Computed values

We ran SevenNet-0 (machine-learned potential) on CaMgAl (No. 74) and found that its bulk modulus K is 42 GPa.
We ran r2SCAN meta-GGA on In2SnS (I-42d) and found that its bulk modulus K is 44 GPa.
When ScNi2TaO6 (No. 146) is calculated with DFT (PBEsol), the bulk modulus K is 191 GPa.
We ran r2SCAN+U on BaCr2(SeO3)4 (P-1) and found that its bulk modulus K is 57 GPa.
We ran r2SCAN meta-GGA on Nb4CoP (P4/mcc) and found that its bulk modulus K is 204 GPa.
When Mn3Se4 (No. 227) (same cell size and shape as Ni3Se4) is calculated with DFT (PBEsol), the bulk modulus K is 99 GPa.
We ran r2SCAN meta-GGA on HfTa2B6 (No. 191) and found that its bulk modulus K is 296 GPa.